Computed values

rhombohedral AlV8Ta3 (R3m) was studied in r²SCAN, where its states at the Fermi level equals 1.04 per eV per atom.
orthorhombic Be3LaAs3 (Pnma) was studied in r²SCAN, where its nearest neighbours (Be–As) equals 2.27 Å and its nearest neighbours (La–As) equals 3.04 Å.
Ta2Co2GaSb (I-42d) was studied in r²SCAN, where its mean Bader basin volume (Ta) equals 15.3 Å³, its mean Bader basin volume (Co) equals 14.9 Å³, its mean Bader basin volume (Ga) equals 15.9 Å³ and its mean Bader basin volume (Sb) equals 21.4 Å³.
Within G₀W₀@HSE06 with spin-orbit coupling, AgGa4GeSb3 (P-43m) (start: HSE06) is found to have a margin of the class by G0W0 of 0.56 eV, an inversion energy by G0W0 (negative if inverted) of -0.56 eV and a lasting inversion energy by G0W0 of -0.56 eV.
Within r2SCAN+U, monoclinic NiZnP4O12 (C2/c) is found to have a bulk over shear modulus of 1.73, a longitudinal sound speed of 6.06 km/s, a transverse sound speed of 3.46 km/s, a mean sound speed of 3.85 km/s, a Debye temperature of 505 K and a minimum lattice thermal conductivity of 1.4 W/(m K).
Within r²SCAN, the (105) surface plane of tetragonal Ru2ThSi2 (I4/mmm) is found to have a surface energy of 1.9 J/m².
Within r²SCAN, orthorhombic Ir2V3Nb3 (Pmm2) is found to have a permittivity at 633 nm (ε1) of -5.5 and a permittivity at 633 nm (ε2) of 40.
Within r2SCAN+rVV10, Tl4ZrS4 (P-1) is found to have a calculated band gap of 1.8 eV.